DFT results

Hf2TiAlN [P4/mmm] by r²SCAN => magnitude of CQ(Ti) 60.5 MHz, highest Ti NQR frequency 13.0 MHz, principal EFG component Vzz at the Al site -0.51 ×10²¹ V/m², asymmetry parameter of the electric field gradient at Al 0.00, magnitude of CQ(Al) 1.82 MHz, highest Al NQR frequency 0.547 MHz
GaAu8Sb2 [C2/m] by r²SCAN => magnitude of CQ(Sb) 119 MHz, highest Sb NQR frequency 35.8 MHz
Rb2MgZr2Te6 [C2/m] by r2SCAN+rVV10 => magnitude of CQ(Mg) 1.58 MHz, highest Mg NQR frequency 0.469 MHz, principal EFG component Vzz at the Zr site -1.80 ×10²¹ V/m², asymmetry parameter of the electric field gradient at Zr 0.17, magnitude of CQ(Zr) 7.66 MHz, highest Zr NQR frequency 2.29 MHz
Au9BaSb2 [R-3m] by r²SCAN => magnitude of CQ(Sb) 103 MHz, highest Sb NQR frequency 30.9 MHz